DFT results

r²SCAN+rVV10 predicts that the 121Sb Mössbauer spectrum of C₈H₉F₈N₄NiSb [#129] has an isomer shift against InSb (Sb) of 9.86 mm/s, a quadrupole coupling (Sb) of 1.82 mm/s, a field gradient Vzz (Sb) of -4.15 ×10²¹ V/m² and a field gradient's asymmetry (Sb) of 0.00.

r²SCAN predicts that the 121Sb Mössbauer spectrum of CrSbO4 [Cmmm] has an isomer shift against InSb (Sb) of 7.96 mm/s, a quadrupole coupling (Sb) of 4.76 mm/s, a field gradient Vzz (Sb) of -10.8 ×10²¹ V/m² and a field gradient's asymmetry (Sb) of 0.92.

r²SCAN predicts that the 121Sb Mössbauer spectrum of Pt₉Si₂Sb [#123] has an isomer shift against InSb (Sb) of 0.46 mm/s, a quadrupole coupling (Sb) of -2.47 mm/s, a field gradient Vzz (Sb) of 5.64 ×10²¹ V/m² and a field gradient's asymmetry (Sb) of 0.00.

r²SCAN+rVV10 gives the 121Sb Mössbauer spectrum of LaRhSb [#194] an isomer shift against InSb (Sb) of 1.89 mm/s and a quadrupole coupling (Sb) of 0.33 mm/s.

r²SCAN+rVV10 predicts that the 121Sb Mössbauer spectrum of Rb3Sb2I6Cl3 [P-3m1] has an isomer shift against InSb (Sb) of -8.21 mm/s, a quadrupole coupling (Sb) of 2.08 mm/s, a field gradient Vzz (Sb) of -4.74 ×10²¹ V/m² and a field gradient's asymmetry (Sb) of 0.00.

r²SCAN gives the 121Sb Mössbauer spectrum of Zr5Sb3Se [P63/mcm] an isomer shift against InSb (Sb) of 1.90 mm/s, a quadrupole coupling (Sb) of -5.47 mm/s, a field gradient Vzz (Sb) of 12.5 ×10²¹ V/m² and a field gradient's asymmetry (Sb) of 0.19.

r²SCAN gives the 121Sb Mössbauer spectrum of Cu₅Sb [#65] an isomer shift against InSb (Sb) of 1.10 mm/s, a quadrupole coupling (Sb) of -2.07 mm/s, a field gradient Vzz (Sb) of 4.73 ×10²¹ V/m² and a field gradient's asymmetry (Sb) of 0.22.

r²SCAN gives the 121Sb Mössbauer spectrum of Pb₄Hf₂Sb₂O₁₃ [#44] an isomer shift against InSb (Sb) of 8.44 mm/s, a quadrupole coupling (Sb) of -3.44 mm/s, a field gradient Vzz (Sb) of 7.84 ×10²¹ V/m² and a field gradient's asymmetry (Sb) of 0.12.

r²SCAN+rVV10 gives the 121Sb Mössbauer spectrum of MgSnSb [P21/m] an isomer shift against InSb (Sb) of 0.35 mm/s, a quadrupole coupling (Sb) of -6.91 mm/s, a field gradient Vzz (Sb) of 15.8 ×10²¹ V/m² and a field gradient's asymmetry (Sb) of 0.61.

r²SCAN+rVV10 gives the 121Sb Mössbauer spectrum of SrLaPd2Sb2 [P-3m1] an isomer shift against InSb (Sb) of 1.84 mm/s, a quadrupole coupling (Sb) of 5.91 mm/s, a field gradient Vzz (Sb) of -13.5 ×10²¹ V/m² and a field gradient's asymmetry (Sb) of 0.00.

r²SCAN predicts that the 121Sb Mössbauer spectrum of Sc4GeSbSe2 [P2/m] has an isomer shift against InSb (Sb) of 1.44 mm/s, a quadrupole coupling (Sb) of 0.51 mm/s, a field gradient Vzz (Sb) of -1.17 ×10²¹ V/m² and a field gradient's asymmetry (Sb) of 0.63.

r²SCAN predicts that the 121Sb Mössbauer spectrum of La₆Ir₃Sb [#11] has an isomer shift against InSb (Sb) of 1.09 mm/s, a quadrupole coupling (Sb) of -2.25 mm/s, a field gradient Vzz (Sb) of 5.13 ×10²¹ V/m² and a field gradient's asymmetry (Sb) of 0.50.

r²SCAN gives the 121Sb Mössbauer spectrum of Ti5NbSb2 [P-4m2] an isomer shift against InSb (Sb) of 3.03 mm/s, a quadrupole coupling (Sb) of -0.31 mm/s, a field gradient Vzz (Sb) of 0.71 ×10²¹ V/m² and a field gradient's asymmetry (Sb) of 0.89.

r²SCAN+rVV10 gives the 121Sb Mössbauer spectrum of HgBiSb [#12] an isomer shift against InSb (Sb) of -1.80 mm/s, a quadrupole coupling (Sb) of -1.48 mm/s, a field gradient Vzz (Sb) of 3.38 ×10²¹ V/m² and a field gradient's asymmetry (Sb) of 0.09.

r²SCAN predicts that the 121Sb Mössbauer spectrum of VSb2F8 [C2/c] has an isomer shift against InSb (Sb) of -5.69 mm/s, a quadrupole coupling (Sb) of 15.84 mm/s, a field gradient Vzz (Sb) of -36.1 ×10²¹ V/m² and a field gradient's asymmetry (Sb) of 0.04.

r²SCAN predicts that the 121Sb Mössbauer spectrum of Sc₄SiSb [#11] has an isomer shift against InSb (Sb) of 1.74 mm/s, a quadrupole coupling (Sb) of -6.59 mm/s, a field gradient Vzz (Sb) of 15.0 ×10²¹ V/m² and a field gradient's asymmetry (Sb) of 0.33.